At the PET-MAD-S 1.6 (machine-learned potential) level, InAlN2 (space group P4/mmm) shows a unit cell volume of 42.51 Å³ and a number of formula units Z of 1.
According to r2SCAN+D3(BJ)-ATM, Mg3IrAu2 (space group P4/mmm) has a unit cell volume of 97.92 Å³ and a number of atoms in the cell of 6.
According to MACE-MPA-0 (machine-learned potential), rhombohedral GaAl (space group R-3m) has a unit cell volume (hexagonal axes) of 103.9 Å³ and a number of formula units Z of 3.
According to PET-OMat-S (machine-learned potential), monoclinic Cd3Sc3As3SeS2 (space group Cm) has a unit cell volume of 675.3 Å³ and a number of formula units Z of 2.
According to DFT (PBEsol), rhombohedral Hg4MgSeTe4 (space group R3m) has a unit cell volume (hexagonal axes) of 998.9 Å³ and a number of atoms in the cell of 30.
According to r2SCAN+rVV10, orthorhombic Ti2N2ClBr (space group Pmm2) has a unit cell volume (6 atoms) of 104.4 Å³.
According to vdW-DF3-opt1, hexagonal Nb2Cr3N5 (space group P-6m2) has a unit cell volume (10 atoms) of 91.44 Å³.
According to rVV10, triclinic C26H10N4S4 (space group P-1) has a unit cell volume of 511.3 Å³ and a number of atoms in the cell of 44.